Calculated properties

With r2SCAN+SOC, we obtain for Ca4AgCuN2 (Amm2) (remark: doubtful: it includes the strain energy of another functional's geometry) an energy of formation of -0.63 eV/atom.
With DFT (r2SCAN), we obtain for LiMg2CoFeS5 (P1, no. 1) an energy of formation of -1.10 eV/atom.
Calculations on LiCu5Al6Te12 (C2, no. 5) with DFT (r2SCAN) yield an energy of formation of -0.49 eV/atom.
With r2SCAN+rVV10, we obtain for Mg2GeO4 (Fd-3m) an energy of formation of -2.62 eV/atom.
Calculations on Co2Sb3 (R-3c, no. 167) with DFT (r2SCAN) yield an energy of formation of -0.02 eV/atom.
With hybrid DFT (HSE06), we obtain for Ga2Al5Sb7 (R3m, no. 160) (remark: doubtful: it includes the strain energy of another functional's geometry) an energy of formation of -0.27 eV/atom.
With r2SCAN+rVV10, we obtain for PdSnS4 (C2/m) an energy of formation of -0.40 eV/atom.
With DFT (r2SCAN), we obtain for VFe3Co (P2_1/m, no. 11) an energy of formation of -0.13 eV/atom.
With r2SCAN+rVV10, we obtain for AgAuBr2 (C2/m, no. 12) an energy of formation of -0.23 eV/atom.
Calculations on MgHg3SeTe3 (R3m, no. 160) with PET-OMAD-S (machine-learned potential) yield an energy of formation of -0.31 eV/atom.
With DFT (r2SCAN), we obtain for corundum-type Ti2O3 (R-3c, no. 167) an energy of formation of -3.16 eV/atom. In the lab, it shows a formation enthalpy of -1520 kJ/mol (298 K).
With PET-OMat-S+D3(BJ) (machine-learned potential), we obtain for SrIn2P2 (R-3m, no. 166) an energy of formation of -0.62 eV/atom.
Calculations on Ti2V3Ru (P6_3/mmc, no. 194) with DFT (r2SCAN) yield an energy of formation of -0.26 eV/atom.
Calculations on NaCo7F16 (C2, no. 5) with r2SCAN+U yield an energy of formation of -2.36 eV/atom.
Calculations on Sr2PdZn (R3m) with hybrid DFT (HSE06) yield an energy of formation of -0.51 eV/atom.
Calculations on a random solid solution of Cr0.75Fe2.25C (Pnma, no. 62) with DFT (r2SCAN) yield an energy of formation of 0.17 eV/atom.
With MS-B86bl, we obtain for Hf3Pt2 (P-3m1, no. 164) an energy of formation of -0.76 eV/atom.
Calculations on Rb3Tl2InI6 (C2/m, no. 12) with r2SCAN+rVV10 yield an energy of formation of -1.16 eV/atom.
Calculations on Ti2Ru4NiAl3 (P4mm, no. 99) with DFT (r2SCAN) yield an energy of formation of -0.78 eV/atom.
Calculations on Ti3PdN (Cmcm, no. 63) with DFT (r2SCAN) yield an energy of formation of -1.11 eV/atom.
Calculations on RaCd2As2 (P-3m1, no. 164) with PET-MAD-S 1.6 (machine-learned potential) yield an energy of formation of -0.69 eV/atom.
Calculations on Bi6ZrO12 (R-3, no. 148) with hybrid DFT (HSE06) yield an energy of formation of -1.32 eV/atom.
With DFT (PBEsol), we obtain for CaSn3Se4 (Cmmm, no. 65) an energy of formation of -0.82 eV/atom.
With r2SCAN+rVV10, we obtain for Cs8As2Se (Immm, no. 71) an energy of formation of -0.69 eV/atom.
Calculations on Tb7RuI12 (R-3) with r2SCAN+rVV10 yield an energy of formation of -1.43 eV/atom.
With r2SCAN+rVV10, we obtain for Cs2AgBr3 (Pnma, no. 62) an energy of formation of -1.52 eV/atom.
Calculations on PtAl (P3m1) with OFR2 yield an energy of formation of -0.57 eV/atom. Measurements on PtAl (P213) find a formation enthalpy of -47.95 kcal/mol (298 K).
With PET-MAD-S 1.6 (machine-learned potential), we obtain for HfV2As (Cmcm) an energy of formation of -0.55 eV/atom.
With DFT (r2SCAN), we obtain for Cs3TaSe4 (I-42m, no. 121) an energy of formation of -1.27 eV/atom.
Calculations on In2SnSe (I-42d, no. 122) with SCAN (remark: doubtful: it includes the strain energy of another functional's geometry) yield an energy of formation of -0.29 eV/atom.
With DFT (PBEsol), we obtain for K3RbCu2Sb2 (Pm, no. 6) an energy of formation of -0.27 eV/atom.
With DFT (r2SCAN), we obtain for Zr2TiNiPd3As4 (Pm, no. 6) an energy of formation of -0.86 eV/atom.